DFT results

VB(101)/CuZn(110) interface
functional: r2SCAN+rVV10
ideal work of separation (W_sep): 3.12 J/m^2
work of adhesion (capped at twice the metal surface energy): 3.12 J/m^2
equilibrium contact angle: 21 degrees
interlayer distance at the interface: 1.70 Å

a-Tb2O3/Ge(001)
functional: r2SCAN with dielectric-dependent hybrid r2SCAN band edges
remark: a learned potential made the glass; this method failed its lab check; 4f levels left out
hole tunneling barrier: 2.56 eV
internal photoemission threshold: 3.02 eV

trigonal Mn7CuLiTe12 (#164)
functional: r²SCAN
maximum local magnetic moment: 4.22 μ_B
Js: 0.55 T
absolute value of the spin polarization at EF: 100 %
min(E_non-FM) − EFM: 14 meV per magnetic atom

rhombohedral Pt7Pd2CaSr2 (#166)
functional: r²SCAN
abs(CQ) for Ca: 2.64 MHz
frequency of the uppermost Ca NQR line: 0.566 MHz
EFG tensor eigenvalue Vzz for Pd: -5.35 ×10²¹ V/m²
ηQ(Pd): 0.00
abs(CQ) for Pd: 85.4 MHz
frequency of the uppermost Pd NQR line: 25.6 MHz